| Formula | Symmetry | System | Method | E_g used (HSE06+SOC) [eV] |
|---|---|---|---|---|
| Ag2PdO2 | Immm | temperature: 300, bands: hse06, carriers: electrons, doping: 19 | r2SCAN's bands fitted to HSE06's (with spin-orbit coupling) | 1.10 |
| Zn2AuInSn2Te8 | P-4 | temperature: 600, bands: hse06, carriers: electrons, doping: 19 | r2SCAN's bands fitted to HSE06's (with spin-orbit coupling) | 0.83 |
| GeAsP | Pbam | temperature: 900, bands: hse06, carriers: holes, doping: 19 | r2SCAN's bands fitted to HSE06's (with spin-orbit coupling) | 1.96 |
| Al₄SnSb₂Te | I-42m | - | r2SCAN's bands fitted to HSE06's (with spin-orbit coupling) | 1.43 |
| LiGe₃SbTe₅ | R3m | temperature: 600, bands: hse06, carriers: holes, doping: 19 | r2SCAN's bands fitted to HSE06's (with spin-orbit coupling) | 0.42 |
| Ruddlesden-Popper Ba₂ZrO₄ | - | - | r2SCAN's bands fitted to HSE06's (with spin-orbit coupling) | 4.60 |
| KLiZnO2 | C2/m | - | r2SCAN's bands fitted to HSE06's (with spin-orbit coupling) | 3.90 |